Calculated properties

With rev-vdW-DF2, we obtain for ZrSnS₂Se₂ (P3m1) a unit cell volume of 145.6 Å³ and a number of atoms in the cell of 6.